Calculated properties

Formula, Space group, Theory, Total magnetic moment per formula unit [μB]
ReCrLaO6, P-31c, r2SCAN+U, 0.00